First-principles data

formula; space group; method; largest squared electromechanical coupling factor for thickness-shear vibration [%]; highest e_31,f under substrate clamping [C/m²]; energy harvesting figure of merit in the optimum orientation [GPa]
Lu3O7Ta; C2221, orthorhombic; r²SCAN; 0.3; 0.37; 0.7
La3Au3Bi4; I-43d; r2SCAN+rVV10 and r2SCAN; 1.2; 0.42; 0.59
AsBeGeP; I212121, orthorhombic; r²SCAN; 0.3; 0.15; 0.2
BiO6Sr2V; Cmc21, orthorhombic; r²SCAN; 1.1; 0.30; 0.83
AgC4Mg3O12; C2, monoclinic; r2SCAN and HSE06; 0.7; 0.24; 0.89
aluminum hydroxide; P212121, orthorhombic; r²SCAN; 0.1; 0.14; 0.35
AlNiO8W2; P1, triclinic; r2SCAN+U and HSE06; 6.0; 1.17; 9.9
Li7O6Sb; R3, rhombohedral; r²SCAN; 6.1; 0.66; 5.6
MgPd2Sb2Zr; I-42d, tetragonal; r²SCAN; 0.6; 0.28; 0.39
Ni5O15Sr6; R32, rhombohedral; r2SCAN+U and HSE06; 0.3; 0.24; 0.46
NdP3O9·3H2O; P-6, hexagonal; r²SCAN; 2.3; 0.22; 0.87
O10P2SrV2; Fdd2, orthorhombic; r2SCAN+U and HSE06; 2.8; 0.53; 3.0
Mg3FeSi2O8; Pmc21; r2SCAN+U and HSE06; 0.6; 0.13; 0.27
Al10O16Zn; R3m, rhombohedral; r²SCAN; 0.3; 0.17; 0.4
Al2CaN6Si2Sr; P1, triclinic; r²SCAN; 4.5; 0.85; 7.2
BaCaGa4O8; Imm2, orthorhombic; r²SCAN; 5.7; 0.69; 4.4